First-principles data

We ran vdW-DF2 on NaAlP2Se6 (C2) and found that its K_0 is 22 GPa.

When ScCu4In (F-43m) is calculated with DFT-r2SCAN, the K_0 is 128 GPa.